First-principles data

Mg8PdGa2 (C2/m, No. 12) was studied in r2SCAN meta-GGA, where its interband part of Im ε(ω) at a photon energy of 0.5 eV equals 73, its interband part of Im ε(ω) at a photon energy of 0.75 eV equals 44, its interband part of Im ε(ω) at a photon energy of 1 eV equals 41, its interband part of Im ε(ω) at a photon energy of 1.25 eV equals 43, its interband part of Im ε(ω) at a photon energy of 1.5 eV equals 49 and its interband part of Im ε(ω) at a photon energy of 2 eV equals 30.
AuBi2Sb2 (C2/m) was studied in r2SCAN+rVV10, where its interband part of Im ε(ω) at a photon energy of 3 eV equals 3.9 and its interband part of Im ε(ω) at a photon energy of 5 eV equals 2.4.
NbRhIr4 (Cmmm, No. 65) was studied in r2SCAN meta-GGA, where its interband part of Im ε(ω) at a photon energy of 3 eV equals 29 and its interband part of Im ε(ω) at a photon energy of 5 eV equals 9.7.
Sc2Fe3Rh (P63/mmc) was studied in r2SCAN meta-GGA, where its interband part of Im ε(ω) at a photon energy of 0.5 eV equals 54, its interband part of Im ε(ω) at a photon energy of 0.75 eV equals 72, its interband part of Im ε(ω) at a photon energy of 1 eV equals 48, its interband part of Im ε(ω) at a photon energy of 1.25 eV equals 41, its interband part of Im ε(ω) at a photon energy of 1.5 eV equals 33 and its interband part of Im ε(ω) at a photon energy of 2 eV equals 18.
Within r2SCAN meta-GGA, Sc2TiGaN (P4/mmm, No. 123) is found to have an interband part of Im ε(ω) at a photon energy of 3 eV of 16 and an interband part of Im ε(ω) at a photon energy of 5 eV of 6.8.
Within r2SCAN meta-GGA, Sr2Au4ZnSn3 (P-4m2, No. 115) is found to have an interband part of Im ε(ω) at a photon energy of 3 eV of 8.8 and an interband part of Im ε(ω) at a photon energy of 5 eV of 5.6.
Within r2SCAN meta-GGA, BaAg6Al4 (P-6m2, No. 187) is found to have an interband part of Im ε(ω) at a photon energy of 3 eV of 7.3 and an interband part of Im ε(ω) at a photon energy of 5 eV of 4.8.
Within r2SCAN meta-GGA, Mg3Ir4Ge4 (Immm, No. 71) is found to have an interband part of Im ε(ω) at a photon energy of 3 eV of 14 and an interband part of Im ε(ω) at a photon energy of 5 eV of 11.
W4Al11 (P-1, No. 2) was studied in r2SCAN meta-GGA, where its interband part of Im ε(ω) at a photon energy of 0.5 eV equals 25, its interband part of Im ε(ω) at a photon energy of 0.75 eV equals 17, its interband part of Im ε(ω) at a photon energy of 1 eV equals 16, its interband part of Im ε(ω) at a photon energy of 1.25 eV equals 16, its interband part of Im ε(ω) at a photon energy of 1.5 eV equals 19 and its interband part of Im ε(ω) at a photon energy of 2 eV equals 19.
ScAuAl2 (Cmcm, No. 63) was studied in r2SCAN meta-GGA, where its interband part of Im ε(ω) at a photon energy of 0.5 eV equals 52, its interband part of Im ε(ω) at a photon energy of 0.75 eV equals 34, its interband part of Im ε(ω) at a photon energy of 1 eV equals 26, its interband part of Im ε(ω) at a photon energy of 1.25 eV equals 20, its interband part of Im ε(ω) at a photon energy of 1.5 eV equals 20 and its interband part of Im ε(ω) at a photon energy of 2 eV equals 20.
Within r2SCAN meta-GGA, Sc6Ge2Se3S (C2/m, No. 12) is found to have an interband part of Im ε(ω) at a photon energy of 0.5 eV of 6.5, an interband part of Im ε(ω) at a photon energy of 0.75 eV of 6.2, an interband part of Im ε(ω) at a photon energy of 1 eV of 6.1, an interband part of Im ε(ω) at a photon energy of 1.25 eV of 8.6, an interband part of Im ε(ω) at a photon energy of 1.5 eV of 10 and an interband part of Im ε(ω) at a photon energy of 2 eV of 12.
YPd4 (Imma, No. 74) was studied in r2SCAN meta-GGA, where its interband part of Im ε(ω) at a photon energy of 0.5 eV equals 32, its interband part of Im ε(ω) at a photon energy of 0.75 eV equals 32, its interband part of Im ε(ω) at a photon energy of 1 eV equals 32, its interband part of Im ε(ω) at a photon energy of 1.25 eV equals 24, its interband part of Im ε(ω) at a photon energy of 1.5 eV equals 25 and its interband part of Im ε(ω) at a photon energy of 2 eV equals 21.
Ca2MgSnN (P4/mmm, No. 123) was studied in r2SCAN meta-GGA, where its interband part of Im ε(ω) at a photon energy of 3 eV equals 14 and its interband part of Im ε(ω) at a photon energy of 5 eV equals 5.9.
Within r2SCAN meta-GGA, Ta3Rh (P4/mmm, No. 123) is found to have an interband part of Im ε(ω) at a photon energy of 3 eV of 14 and an interband part of Im ε(ω) at a photon energy of 5 eV of 12.
LuCr2Si2 (I4/mmm) was studied in r2SCAN meta-GGA, where its interband part of Im ε(ω) at a photon energy of 3 eV equals 19 and its interband part of Im ε(ω) at a photon energy of 5 eV equals 7.4.
Pd was studied in r2SCAN meta-GGA, where its interband part of Im ε(ω) at a photon energy of 0.5 eV equals 52, its interband part of Im ε(ω) at a photon energy of 0.75 eV equals 48, its interband part of Im ε(ω) at a photon energy of 1 eV equals 41, its interband part of Im ε(ω) at a photon energy of 1.25 eV equals 34, its interband part of Im ε(ω) at a photon energy of 1.5 eV equals 29 and its interband part of Im ε(ω) at a photon energy of 2 eV equals 18.